Calculated properties

formula & symmetry & method & result \\
\hline
ZrTa & P4/nmm & r²SCAN & G-modulus 49.5 GPa; modulus of elasticity 131 GPa; Poisson coefficient 0.32; crystal density 11 g/cm^3; bulk modulus of elasticity 123 GPa; universal anisotropic index 0.15 \\
SrGa$_{2}$P$_{2}$ & P2/m & r²SCAN & G-modulus 47 GPa; modulus of elasticity 114 GPa \\
AgCd$_{2}$AlSe$_{4}$ & I$\bar{4}$2m & r²SCAN+rVV10 & G-modulus 16 GPa; modulus of elasticity 43 GPa \\
α-LiGaO$_{2}$ & - & r²SCAN & G-modulus 88 GPa; modulus of elasticity 218 GPa \\